| Formula | Space group | System | Method | Remark | Result | experiment |
|---|---|---|---|---|---|---|
| BaAu₁₀Bi | Pmmm | - | r2SCAN | - | C11 171 GPa; C12 92.0 GPa; C13 86.6 GPa; C22 140 GPa; C23 82.2 GPa; C33 131 GPa | - |
| Rb2CuAgH4 | Fddd | - | r2SCAN | - | average atomic basin volume of rubidium from Bader analysis 30.3 Å³; average atomic basin volume of copper from Bader analysis 17.3 Å³; average atomic basin volume of silver from Bader analysis 23.7 Å³; average atomic basin volume of hydrogen from Bader analysis 12.7 Å³ | - |
| monoclinic AlNbO₄ | - | under biaxial strain of -1% in the (001) plane | r2SCAN | - | ε(0) 12 | unstrained AlNbO4 (C2/m): static permittivity 12 (ceramic, microwave frequency) |
| SrPtZn₂ | Cmcm | - | r2SCAN | - | R(450 nm) 48 %; R(550 nm) 60 %; R(633 nm) 65 %; R(650 nm) 65 % | - |
| Al₃C | R-3m | - | r2SCAN | - | C-site Vzz 1.79 ×10²¹ V/m²; asymmetry parameter η of the C EFG tensor 0.00 | - |
| Al₀.₂₄₄Ga₀.₇₅₆Sb | F-43m | substitutionally disordered alloy | HSE06 | - | calculated electronic band gap Eg with SOC included 0.96 eV; calculated band gap bowing parameter 0.29 eV | - |
| YScIn₂N₄ | R-3m | uniaxial [0001] strain of +1.6%, laterally clamped | TASK | - | calculated band gap 2.9 eV | - |
| PbZrO4 | I41/a | electrons | HSE06 with spin–orbit coupling | - | S (300 K, doping 1e+18 cm⁻³) -387 uV/K; S (300 K, doping 1e+19 cm⁻³) -199 uV/K; S (300 K, doping 1e+20 cm⁻³) -62 uV/K | - |
| Mn₂Ni₃Pt₂ | C2/m | - | r2SCAN | - | average atomic basin volume of manganese from Bader analysis 10.2 Å³; average atomic basin volume of nickel from Bader analysis 11.2 Å³; average atomic basin volume of platinum from Bader analysis 18.1 Å³ | - |
| non-crystalline Hf₀.₈₂Sc₀.₁₂Si₀.₀₆O₁.₁₈N₀.₅₁ | - | - | r2SCAN+rVV10 | a learned potential made the glass; this method failed its lab check; its conductivities tend to be low | harmonic (Allen-Feldman) thermal conductivity at 100 K 0.394 W/(m·K); harmonic (Allen-Feldman) thermal conductivity at 150 K 0.539 W/(m·K); harmonic (Allen-Feldman) thermal conductivity at 200 K 0.652 W/(m·K); harmonic (Allen-Feldman) thermal conductivity at 250 K 0.735 W/(m·K); harmonic (Allen-Feldman) thermal conductivity at 400 K 0.872 W/(m·K); harmonic (Allen-Feldman) thermal conductivity at 500 K 0.914 W/(m·K) | - |
| Ca₂Ni₃Ga₉ | C2/c | - | r2SCAN | - | Ca-site Vzz 0.42 ×10²¹ V/m²; asymmetry parameter η of the Ca EFG tensor 0.13; size of the Ca NMR quadrupolar coupling CQ 0.411 MHz; highest Ca NQR frequency 0.088 MHz | - |
| Eu₂GeO₄(CO₃) | P-1 | - | r2SCAN | - | ⟨q_Bader⟩(Eu) 2.18 e; ⟨q_Bader⟩(Ge) 2.44 e; ⟨q_Bader⟩(C) 2.39 e; ⟨q_Bader⟩(O) -1.31 e | - |
| Pd14CuSn | Amm2 | - | r2SCAN | - | saturation magnetization 0.14 T; spin polarisation P(EF) -51 % | - |
| Ti3N2 | P-3m1 | - | r2SCAN | - | R(450 nm) 58 %; R(550 nm) 60 %; R(633 nm) 60 %; R(650 nm) 60 % | - |
| La₃N₂ | P-3m1 | - | r2SCAN+rVV10 | - | number of interstitial electrons per formula unit 0.16 | - |
| YCo₄P₂ | P4₂/mnm | - | r2SCAN | - | average volume per atom 13 Å³/atom | - |
| HfCu₃ | Pmmn | - | r2SCAN | - | C11 245 GPa; C12 96.8 GPa; C13 115 GPa; C22 227 GPa; C23 140 GPa; C33 216 GPa | - |
| TiGe₂/β-Ga₂O₃(100) Schottky junction | - | - | r2SCAN with HSE06 band edges | this method failed its lab check | n-type SBH 0.39 eV; p-type SBH 3.80 eV | - |
| La₂OSe₂ | P2₁/c | - | r2SCAN | - | average atomic basin volume of lanthanum from Bader analysis 20.9 Å³; average atomic basin volume of oxygen from Bader analysis 14.4 Å³; average atomic basin volume of selenium from Bader analysis 33.9 Å³ | - |
| ZnMoF₅ | C2/c | - | r2SCAN+U | - | hull distance 64 meV/atom; mass density 4.44 g/cm3 | - |
| SrFeRhO₆ | P312 | - | r2SCAN+U | - | Rh-site Vzz -15.3 ×10²¹ V/m²; asymmetry parameter η of the Rh EFG tensor 0.00; O-site Vzz -7.42 ×10²¹ V/m²; asymmetry parameter η of the O EFG tensor 0.51; size of the O NMR quadrupolar coupling CQ 4.59 MHz; highest O NQR frequency 1.32 MHz | - |
| Rb₂ReI₄Br₂ | C2/m | - | r2SCAN+rVV10 | - | total magnetic moment per atom 0.0 Bohr magnetons per atom | - |
| AuSnSb₂ | Cmmm | - | PBEsol | - | lowest zone-centre optic mode frequency (negative when imaginary) 61.81 cm⁻¹ | - |
| Tl₂Fe₂Br₇ | Cm | - | r2SCAN+U+rVV10 shifted to the HSE06 gap | - | 589 nm index of refraction with vibration direction approximately normal to (100) 2.07; refractive index at 589 nm at 6° to the c axis 2.08; index of refraction along b at a wavelength of 589 nm 2.09 | - |
| ReN₂ | P2₁/c | - | HSE06 | - | calculated Eg (direct) 0.77 eV | - |
| Rb₂TbScTe₄ | P2/m | F_Te center, Wyckoff site 2m, x = 0.24, y = 0, z = 0.7 | r2SCAN+rVV10 with HSE06 band edges | 4f levels left out | (+/0) donor level above the valence band 1.66 eV; (+/0) donor level below the conduction band 0.05 eV | - |
| BiGeTe3 | P-31m | self-trapped hole | r2SCAN+rVV10 | no self-trapped carrier was found | stabilisation energy of the self-trapped state 0.00 eV | - |
| rhombohedral perovskite HgTiO₃ | R-3c | free carriers (electrons) | r2SCAN with spin–orbit coupling | - | S (900 K, doping 1e+18 cm⁻³) -580 uV/K; S (900 K, doping 1e+19 cm⁻³) -384 uV/K; S (900 K, doping 1e+20 cm⁻³) -208 uV/K; S (900 K, doping 1e+21 cm⁻³) -140 uV/K | - |
| Ba₂Nb₅O₉(001) (P4/mmm) on an As₂Se₃(010) (P2₁/c) substrate | - | - | r2SCAN+rVV10 | - | minimum distance across the interface d_min 3.07 Å; potential step due to the interface dipole -2.50 eV | - |
| D019 ZrNi3 | P63/mmc | - | r2SCAN | - | mass density 8.66 g/cm3; ΔE vs. competing phases -31 meV/atom; cohesive energy per atom 5.33 eV atom⁻¹; density of states at the Fermi energy 0.32 per eV per atom | density 8.3 g/cm³ |
| ScPt9Sb2 | P4/mmm | - | r2SCAN | - | Sc-3d N(EF) per eV per Sc atom 0.16; Pt-5d N(EF) per eV per Pt atom 0.37; Sb-5s N(EF) per eV per Sb atom 0.067; Sb-5p N(EF) per eV per Sb atom 0.53 | - |
| InGaN2 | I-42d | (101) surface, ending in half a plane of N over In, from the bulk band edges | r2SCAN | - | E_vac − E_VBM 4.7 eV | - |